{"compound": "Al1 As1 O1 V1", "space_group": "P4/nmm", "method": "r²SCAN", "colour parameter L*": 75, "a*": -6, "CIELAB b*": 5, "C*_ab": 7}
{"compound": "In5GaI6", "space_group": "C2/m", "method": "r2SCAN+rVV10", "distance between the nearest gallium and iodine atoms [angstrom]": 3.28, "distance between the nearest indium and iodine atoms [angstrom]": 3.39}
{"compound": "Pd(110) [Fm-3m]/SrCN2(01-12) [R-3m]", "method": "r2SCAN+rVV10", "shortest film–substrate distance [angstrom]": 2.15, "dipole-induced potential shift at the interface [eV]": 1.79}
{"compound": "La1 N1 O1 Sr1", "space_group": "P4/mmm", "method": "r²SCAN", "incompressibility [GPa]": 112}
{"compound": "Ca1 In4 Mg1 S8", "space_group": "R3m", "method": "r²SCAN", "energy above hull (E_hull) [meV atom⁻¹]": 55, "cohesive energy per atom [eV atom⁻¹]": 3.74, "ρ [g/cm3]": 3.92}
{"compound": "Li2Sc2STe3", "space_group": "C2", "method": "HSE06", "electron effective mass m* [m0]": 0.98}
{"compound": "Ag1 Pt2 Y1", "space_group": "P4/mmm", "method": "r²SCAN", "density of states at the Fermi energy [per eV per atom]": 0.15}
{"compound": "H1 O8 P2 Rb1 Zn2", "space_group": "P-1", "system": "hydrogen self-interstitial (H_{i}), in the growth environment that most promotes this defect", "method": "r2SCAN with HSE06 band edges", "ΔE_f(q = +1) with the Fermi energy at the VBM [eV]": -1.76}
{"compound": "Os1 Sb1 Se1", "space_group": "P2_1/c", "method": "r²SCAN", "elastic tensor component C11 [GPa]": 273, "elastic tensor component C12 [GPa]": 78.8, "elastic tensor component C13 [GPa]": 75.8, "elastic tensor component C22 [GPa]": 324, "elastic tensor component C23 [GPa]": 65.0, "elastic tensor component C33 [GPa]": 283}
{"compound": "tetragonal KCrF3", "method": "HSE06", "calculated electronic band gap [eV]": 3.50}
{"compound": "PbSe2", "space_group": "Pa-3", "system": "interstitial H", "method": "HSE06", "charge-state transition level (0/1−) referenced to the VBM [eV]": 0.00, "charge-state transition level (0/1−) under the CBM [eV]": 0.92}
{"compound": "Au1 Cu2 Ga1 S4", "space_group": "I-42m", "method": "HSE06", "calculated electronic band gap [eV]": 0.00}
{"compound": "Al1 Hf10 Nb1 Sb4", "space_group": "I422", "method": "r²SCAN", "free-carrier plasma energy without interband screening [eV]": 2.49, "smallest eigenvalue of the unscreened plasma frequency tensor [eV]": 1.96, "lowest plasmon energy [eV]": 18.18, "total solar absorptance of an opaque surface [%]": 45, "fraction of daylight transmitted by a 10-nm-thick film [%]": 25, "spectral width of the hyperbolic regime [eV]": 0.00}
{"compound": "La2 Pd3 Pt1 Sn4", "space_group": "P-4m2", "method": "r²SCAN", "free-carrier plasma energy without interband screening [eV]": 4.66, "smallest eigenvalue of the unscreened plasma frequency tensor [eV]": 3.84, "lowest plasmon energy [eV]": 12.33, "plasmonic figure of merit −ε′/ε″ at 633 nm": 0.44, "total solar absorptance of an opaque surface [%]": 42, "fraction of daylight transmitted by a 10-nm-thick film [%]": 40}
{"compound": "Ni5 Pt7", "space_group": "Pm", "method": "r²SCAN", "distance between the nearest nickel and platinum atoms [angstrom]": 2.52, "nearest-neighbour Ni–Ni distance [angstrom]": 2.55, "nearest-neighbour Pt–Pt distance [angstrom]": 2.67}
{"compound": "Ag1 Ga1 I4", "space_group": "I-4", "method": "GW (G₀W₀@r2SCAN)", "calculated smallest direct gap [eV]": 4.262}